DFT results

Formula & Symmetry & Theory & Result & experiment \\
\hline
Ca$_{2}$AcNbN$_{4}$ & Pmn2$_{1}$, no. 31 & r2SCAN shifted to the HSE06 gap & E$_{onset}$ (direct absorption, α = 1/μm) 3.41 eV; calculated E$_{onset}$ − E$_{g}$ 0.41 eV; E$_{onset}$ (direct absorption, α = 10/μm) 3.92 eV; direct absorption coefficient at 589 nm 0.00 per μm; ideal solar cell efficiency for a 0.5 μm thick absorber with direct absorption only 1.7 % & - \\
IrGeP & Pmn21 & r2SCAN & modulus of rigidity 127 GPa; Young's modulus 310 GPa; Poisson's ratio ν 0.22; mass per unit volume 10.3 g/cm3; hydrostatic bulk modulus 181 GPa; universal anisotropic index 0.47 & - \\
12R-lead diiodide & R-3m, no. 166 & r2SCAN+rVV10 & band gap pressure coefficient -145 meV/GPa; calculated band gap volume deformation potential 2.04 eV; calculated volume deformation potential of the minimum direct band gap 2.04 eV; hydrostatic bulk modulus 14.1 GPa & PbI2 (P-3m1): bulk modulus 15.3 GPa; PbI2 (phase not stated): pressure slope of the gap -165 meV/GPa (80 K, shift of n = 1 exciton peak) \\
MnAu6Zn2 & C2/m & r2SCAN & electric field gradient (EFG) V$_{zz}$ at manganese nuclei -3.51 ×10²¹ V/m²; EFG asymmetry parameter η at the Mn site 0.74; Mn quadrupolar coupling magnitude 28.0 MHz; highest zero-field quadrupole resonance frequency of the Mn nuclei 7.74 MHz; electric field gradient (EFG) V$_{zz}$ at zinc nuclei -2.56 ×10²¹ V/m²; EFG asymmetry parameter η at the Zn site 0.22 & - \\